When rhombohedral Y2Co17 is calculated with r²SCAN (remark: In frozen waves, with the same functional and other k-points, the mode nearest to the one at 24 cm⁻¹ lies at 50, so that frequency is doubtful), the bulk modulus is 157 GPa.